Computed values

Fe<sub>3</sub>Al<sub>2</sub>Ge<sub>3</sub> [P-4n2]; DFT (LDA); magnetic moment: 0.00 μB per formula unit
Mg<sub>16</sub>Sn<sub>7</sub>Ge<sub>8</sub>SiP<sub>32</sub> [I-4]; r2SCANh; magnetic moment: 0.00 μB per formula unit
IrCo [R-3m]; r2SCAN+rVV10 (remark: not the ground state); magnetic moment: 2.65 μB per formula unit
sarcopside-type Ni<sub>3</sub>(PO<sub>4</sub>)<sub>2</sub>; r2SCAN+U (remark: the magnetic order is undecided); magnetic moment: 2.00 μB per formula unit
BaMg(SO<sub>4</sub>)<sub>2</sub> [P-3]; DFT-r2SCAN; magnetic moment: 0.00 μB per formula unit
LiVO(O<sub>2</sub>)<sub>2</sub> [Imm2]; DFT-PBE; magnetic moment: 0.00 μB per formula unit
BeIn15As15Te [Cm]; HSEsol; magnetic moment: 0.00 μB per formula unit
Li<sub>2</sub>CrH<sub>7</sub> [I4/mmm]; DFT-r2SCAN; magnetic moment: 0.00 μB per formula unit
Hg10GeTcTe4S8 [P1]; r2SCAN+rVV10; magnetic moment: 0.00 μB per formula unit
TbNiSi<sub>3</sub> [Cmmm]; DFT-r2SCAN (remark: 4f moments left out); magnetic moment: 0.00 μB per formula unit
KBeCl<sub>3</sub> [R32]; DFT-HSE06; magnetic moment: 0.00 μB per formula unit
Mo<sub>8</sub>Co [I4/mmm]; DFT (LDA) (remark: another spin order may be lower); magnetic moment: 2.13 μB per formula unit
ZrRh3Ge2 [P63/mmc]; DFT-r2SCAN; magnetic moment: 0.00 μB per formula unit
Li3YSb2 [P-3m1]; DFT-r2SCAN; magnetic moment: 0.00 μB per formula unit
CoPt<sub>3</sub>Ni<sub>3</sub> [Imm2]; DFT-r2SCAN (remark: another spin order may be lower); magnetic moment: 5.47 μB per formula unit
MnGa<sub>2</sub>Se<sub>4</sub> [I-42m]; DFT-PBEsol; magnetic moment: 0.00 μB per formula unit